First-principles data

formula	space group	method	volume of the unit cell [Å³]	number of atoms in the cell
6H-CdI2	P-3m1	PET-OMAD-S+D3(BJ) (machine-learned potential)	291.1	9